First-principles data

## Ba4CuRe2O12 (space group C2/m, #12)
r²SCAN+U results
shortest Re–O bond length: 1.81 Å
shortest Cu–O bond length: 2.02 Å
shortest Ba–O bond length: 2.71 Å

## MnAlSn (space group P4/nmm)
PET-OMat-S (machine-learned potential) results
cell volume per atom: 18 Å^3/atom

## Mg3NbAu4 (space group P4/mmm, #123)
DFT-LDA results
electronic density of states near the Fermi level (within about 0.2 eV): 0.398 states/eV per atom

## CsCrP2SeS6 (space group C2, #5)
r²SCAN+rVV10 results
abs(CQ) for Cr: 1.56 MHz
frequency of the uppermost Cr NQR line: 0.797 MHz
principal EFG component Vzz at the P site: 2.20 ×10²¹ V/m²
EFG asymmetry parameter η at the P site: 0.41
principal EFG component Vzz at the Se site: -47.9 ×10²¹ V/m²
EFG asymmetry parameter η at the Se site: 0.47

## BiCoF5 (space group C2/c, #15)
r²SCAN+U results
largest sphere-integrated spin magnetic moment: 2.62 μB
average spin splitting within 1 eV below the valence band maximum: 0.055 eV
mean spin-splitting energy over the first 1 eV of the unoccupied bands: 0.031 eV

## AgTeSe2 (space group Pmn21, #31)
r²SCAN+rVV10 results
average atomic basin volume of silver from Bader analysis: 22.2 Å^3
average atomic basin volume of tellurium from Bader analysis: 28.6 Å^3
average atomic basin volume of selenium from Bader analysis: 28.0 Å^3

## BaRhAsO6 (space group P312, #149)
r2SCAN meta-GGA results
Weiss temperature: -25 K

## (110) SrScCuSSe2 surface (space group Cmcm, #63), 11.2 Å film
MS-B86bl results
surface ionization potential (IP): 4.6 eV

## CaZr2Rh3 (space group P4/mmm, #123)
r2SCAN meta-GGA results
dip position in the reflection spectrum: 480 nm
R_min at the reflectivity dip: 37 %

## HfGeS3 (space group Pnma, #62)
r²SCAN+rVV10 results
remark: without LO-TO splitting
highest phonon wavenumber at q = 0 (without LO–TO splitting): 345 cm⁻¹

## Ca2InSn (space group P4/mmm)
r2SCAN meta-GGA results
absorptive part of the interband relative permittivity at 3 eV: 9.1
absorptive part of the interband relative permittivity at 5 eV: 5.5

## brownmillerite Ba2In2O5(100) deposited on delafossite CuCrO2(1-102)
r²SCAN+rVV10 results
shortest interatomic distance across the interface: 1.87 Å